First-principles data

[r2SCAN+rVV10] (C₈H₁₄N₂)Br₂ (space group #2): VB1–VB2 splitting = 0.00 eV
[DFT-r2SCAN] CsRb₄F₅ (space group #12): VB1–VB2 splitting = 0.00 eV
[DFT-r2SCAN] LaAc₄N₅ (space group #79): VB1–VB2 splitting = 0.43 eV
[DFT-r2SCAN] TlBiF₆ (space group #163): VB1–VB2 splitting = 0.25 eV
[r2SCAN+rVV10] C₁₁H₁₆O₅ (space group #2): VB1–VB2 splitting = 0.06 eV
[DFT-r2SCAN] YBe₃As₃ (space group #148): VB1–VB2 splitting = 0.00 eV
[DFT-r2SCAN] KBa₂AcF₈ (space group #119): VB1–VB2 splitting = 0.00 eV
[DFT-r2SCAN] Sr4Cu2O7 (space group P21/c): VB1–VB2 splitting = 0.08 eV
[r2SCAN+rVV10] C₉H₁₁FN₆O₂ (space group #2): VB1–VB2 splitting = 0.03 eV
[DFT-r2SCAN] Ca₈P₅Cl (space group #82): VB1–VB2 splitting = 0.00 eV
[r2SCAN+rVV10] Cs2RbSrBr5 (space group Immm): VB1–VB2 splitting = 0.00 eV
[DFT-r2SCAN] Li2AgPaSe4 (space group P2/m): VB1–VB2 splitting = 0.42 eV
[r2SCAN+rVV10] Rb₃Tm₃ThTe₈ (space group #166): VB1–VB2 splitting = 0.00 eV
[r2SCAN+rVV10] Tl4Tb3YS8 (space group R-3m): VB1–VB2 splitting = 0.78 eV
[DFT-r2SCAN] CaZn₂(AsO₄)₂·4H₂O (space group #7): VB1–VB2 splitting = 0.00 eV
[r2SCAN+rVV10] C₂₆H₃₂N₂O₁₃ (space group #5): VB1–VB2 splitting = 0.02 eV
[r2SCAN+rVV10] TlGa₂I₃ (space group #139): VB1–VB2 splitting = 0.24 eV
[r2SCAN+rVV10] Rb2PbI2Br2 (space group I4/mmm): VB1–VB2 splitting = 0.73 eV
[r2SCAN+rVV10] La₇Br₁₂Cl (space group #148): VB1–VB2 splitting = 0.62 eV
[DFT-r2SCAN] TmBi2O4Br (space group P4/mmm): VB1–VB2 splitting = 0.73 eV
[DFT-r2SCAN] KHTeO3 (space group P-1): VB1–VB2 splitting = 0.69 eV
[DFT-r2SCAN] Bi2InTaO7 (space group Imma): VB1–VB2 splitting = 0.03 eV
[DFT-r2SCAN] BaLa₂Ti₃O₁₀ (space group #63): VB1–VB2 splitting = 0.00 eV
[DFT-r2SCAN] Fr₂MgF₄ (space group #139): VB1–VB2 splitting = 0.00 eV